BaIrB (space group Cmce) / r2SCAN meta-GGA / EFG Vzz (Ba) -14.5 ×10²¹ V/m² / electric field gradient asymmetry η at the barium nucleus 0.19 / Ba quadrupolar coupling constant CQ (absolute value) 82.9 MHz / Ba NQR frequency ν_NQR (highest line) 41.7 MHz / EFG Vzz (B) 1.97 ×10²¹ V/m² / electric field gradient asymmetry η at the boron nucleus 0.96
TaVFe4 (space group F-43m) / r2SCAN meta-GGA / EFG Vzz (Ta) 0.00 ×10²¹ V/m² / EFG Vzz (V) 0.00 ×10²¹ V/m² / EFG Vzz (Fe) -4.90 ×10²¹ V/m² / electric field gradient asymmetry η at the iron nucleus 0.00